The 99Ru Mössbauer resonance in EuRu2P2 (space group I4/mmm, no. 139) was studied in DFT-r2SCAN, where its Ru isomer shift relative to Ru metal equals -0.41 mm/s, its Ru quadrupole interaction eQV_zz equals 0.35 mm/s, its principal EFG component Vzz at the Ru site equals 4.56 ×10²¹ V/m² and its EFG asymmetry parameter η at the Ru site equals 0.00. Within DFT-r2SCAN, the 99Ru Mössbauer spectrum of CaHfRuO6 (space group P-31c) is found to have a Ru isomer shift relative to Ru metal of 0.27 mm/s, a Ru quadrupole interaction eQV_zz of 0.25 mm/s, a principal EFG component Vzz at the Ru site of 3.28 ×10²¹ V/m² and an EFG asymmetry parameter η at the Ru site of 0.00. The 99Ru Mössbauer resonance in Ta3Mn2Ru (space group P4/mmm, no. 123) was studied in DFT-r2SCAN, where its Ru isomer shift relative to Ru metal equals 0.01 mm/s and its Ru quadrupole interaction eQV_zz equals 0.02 mm/s.